| compound | symmetry | method | result |
|---|---|---|---|
| rutile iridium oxide | - | r²SCAN | compliances at 0 K (S11 + S12) 2.11 1/TPa; compliances at 0 K (S13) -0.66 1/TPa; compliances at 0 K (S33) 1.94 1/TPa |
| BaTe₂O₆ | Cmcm | r²SCAN | compliances at 0 K (S11) 6.01 1/TPa; compliances at 0 K (S22) 10.9 1/TPa; compliances at 0 K (S33) 4.98 1/TPa; compliances at 0 K (S12) -1.24 1/TPa; compliances at 0 K (S13) -1.85 1/TPa; compliances at 0 K (S23) -1.21 1/TPa |
| BaSr₂O₃ | P3̄m1 | r²SCAN | compliances at 0 K (S11 + S12) 6.26 1/TPa; compliances at 0 K (S13) -2.21 1/TPa; compliances at 0 K (S33) 8.18 1/TPa |
| T′-phase lanthanum cuprate | - | r²SCAN | compliances at 0 K (S11 + S12) 3.09 1/TPa; compliances at 0 K (S13) -0.99 1/TPa; compliances at 0 K (S33) 5.24 1/TPa |
| NiAs-type TiSb | P63/mmc | r²SCAN | compliances at 0 K (S11 + S12) 10.7 1/TPa; compliances at 0 K (S13) -6.55 1/TPa; compliances at 0 K (S33) 15.9 1/TPa |